C18H16O2 (P21/c) by r2SCAN+D3(BJ) => formation energy -0.1 eV/atom
Pt2AuZn6 (Immm) by r2SCAN meta-GGA => formation energy -0.3 eV/atom